First-principles data

SrPb3Cu2O4F4 in Amm2 was studied in SevenNet-l3i5 (machine-learned potential), where its conventional cell volume (28 atoms) equals 432.5 Å³. Within RPBE, GaMo4S8 in F-43m is found to have a conventional cell volume of 974.0 Å³ and a number of atoms in the cell of 52. D022 TiAl3 in I4/mmm was studied in OFR2, where its conventional cell volume equals 124.2 Å³, its number of atoms in the cell equals 8 and its volume per atom equals 15.52 Å³. cubic perovskite CsHgF3 in Pm-3m was studied in SevenNet-l3i5 (machine-learned potential), where its conventional cell volume (5 atoms) equals 101.6 Å³. Within r²SCAN+D3(BJ), V2TiWS8 in Pmm2 is found to have a conventional cell volume (12 atoms) of 214.8 Å³. Rb2ZnSnTe4 in I-42m was studied in r²SCAN+rVV10, where its conventional cell volume (Z = 2) equals 554.2 Å³. Ti3Si2 in P4/mbm was studied in r2SCAN, where its conventional cell volume (10 atoms) equals 151.3 Å³. Within r²SCAN+rVV10, TaNb2HfC4 in P3m1 is found to have a conventional cell volume of 108.3 Å³ and a number of atoms in the cell of 8. Within BEEF-vdW, PdCo2Sn4 in R-3m is found to have a conventional cell volume (hexagonal axes) of 415.1 Å³, a number of formula units Z of 3 and a volume per atom of 19.77 Å³. Within r2SCAN, Pb2SeTe in I-42d is found to have a conventional cell volume of 703.1 Å³ and a number of formula units Z of 4. Zn2HfO4 in Cmmm was studied in r²SCAN+D3(BJ)-ATM, where its conventional cell volume (14 atoms) equals 165.0 Å³ and its volume per atom equals 11.79 Å³. Li8GeO6 in P63cm was studied in LDA, where its conventional cell volume (30 atoms) equals 263.9 Å³ and its volume per atom equals 8.798 Å³.